ZnMnSr2O2S2 (No. 8)
functional: HISS
calculated max. energy gap near EF: 3.839 eV
calculated energy gap between occupied and unoccupied states: 3.839 eV
highest spin moment of any atom: 4.109 Bohr magnetons

ZrAgKF6 (No. 149), bromine incorporated on the fluorine sublattice, 5.56% Br doping
functional: PBEsol0
calculated max. energy gap near EF: 5.559 eV
calculated energy gap between occupied and unoccupied states: 5.559 eV

Al4NP3 (No. 38)
functional: HSE12
calculated max. energy gap near EF: 0.697 eV
calculated energy gap between occupied and unoccupied states: 0.697 eV

SrCu2O2 (I41/amd)
functional: HSE06
calculated max. energy gap near EF: 3.231 eV
calculated energy gap between occupied and unoccupied states: 3.231 eV
experiment: band gap = 3.3 eV (298 K)

Ge2Sb4STe7 (Pm), neutral Sb vacancy (site 1 of 4), 28-atom cell
functional: HSE06
calculated max. energy gap near EF: 0.453 eV
calculated energy gap between occupied and unoccupied states: 0.000 eV

ordered Cd0.5Hg0.25Zn0.25S (No. 82), neutral sulfur interstitial, periodic cell with 32 atoms
functional: HSE06
calculated max. energy gap near EF: 1.655 eV
calculated energy gap between occupied and unoccupied states: 1.655 eV

AlGaS2Se (No. 8)
functional: HSE06
calculated max. energy gap near EF: 2.939 eV
calculated energy gap between occupied and unoccupied states: 2.939 eV

SnAg2SrS3Se (No. 1), indium incorporated on the tin sublattice, 1 out of 4
functional: HSE06
calculated max. energy gap near EF: 0.895 eV
calculated energy gap between occupied and unoccupied states: 0.000 eV

Ca5VO6 (C2/m)
functional: BEEF-vdW
remark: not the ground state
calculated max. energy gap near EF: 0.948 eV
calculated energy gap between occupied and unoccupied states: 0.948 eV

ZrSnGe2O7 (No. 5), neutral oxygen monovacancy (site 2 of 4), periodic cell with 33 atoms
functional: r²SCAN
calculated max. energy gap near EF: 2.790 eV
calculated energy gap between occupied and unoccupied states: 2.790 eV

Pb2NaO6I (No. 14), fluorine incorporated on the oxygen sublattice (site 3 of 3), 1 out of 24
functional: evGW@r2SCAN
calculated max. energy gap near EF: 2.672 eV
calculated energy gap between occupied and unoccupied states: 2.672 eV

AlFeRuTa (No. 216)
functional: DD-r2SCANH
calculated max. energy gap near EF: 0.714 eV
calculated energy gap between occupied and unoccupied states: 0.714 eV

BiBaO3 (No. 146), tin incorporated on the bismuth sublattice (site 2 of 2), 1 out of 8
functional: TPSSh
calculated max. energy gap near EF: 1.279 eV
calculated energy gap between occupied and unoccupied states: 0.978 eV
net magnetic moment of the simulation cell (spin only): 1 Bohr magnetons
highest spin moment of any atom: 0.157 Bohr magnetons

Li7TaO6 (R3), Fe substituting for Li (site 1 of 3), 1 in 28
functional: GGA-PBEsol
remark: doubtful
calculated max. energy gap near EF: 1.460 eV

MgPbSnS3 (P3m1), Al substituting for Sn, 1 in 4
functional: r2SCAN+rVV10
calculated max. energy gap near EF: 0.623 eV
calculated energy gap between occupied and unoccupied states: 0.000 eV

TaY3O7 (No. 63), hafnium incorporated on the tantalum sublattice, 1 out of 4
functional: HSE06
remark: doubtful: the k-mesh, or the interpolation on it, may be too coarse
calculated max. energy gap near EF: 4.838 eV